First-principles data

Formula & Space group & Functional & Result \\
\hline
Ba2CoAgC & P4/mmm & MACE-MPA-0 (machine-learned potential) & unit cell volume (5 atoms) 128.1 Å³ \\
C3Si & P-4m2, #115 & DFT (r2SCAN) & unit cell volume (Z = 1) 32.00 Å³ \\
ThTa2O7 & Cmcm & DFT (r2SCAN) & unit cell volume 484.4 Å³; number of atoms in the cell 40; volume per atom 12.11 Å³ \\
NSe2Cl3 & P21/c, #14 & r2SCAN+D4 & unit cell volume (Z = 4) 609.1 Å³ \\
Ce2FeZn6 & Fm-3m, #225 & DFT (r2SCAN) & unit cell volume (Z = 4) 689.0 Å³; volume per atom 19.14 Å³ \\
AuAsS2 & P-1, #2 & OFR2 & unit cell volume (8 atoms) 188.4 Å³ \\
melilite-type Ca2Al2GeO7 & - & DFT (r2SCAN) & unit cell volume (24 atoms) 307.7 Å³; volume per atom 12.82 Å³ \\
perovskite sodium metaantimonate & Pnma, #62 & DFT (r2SCAN) & unit cell volume 226.0 Å³; number of formula units Z 4; volume per atom 11.30 Å³ \\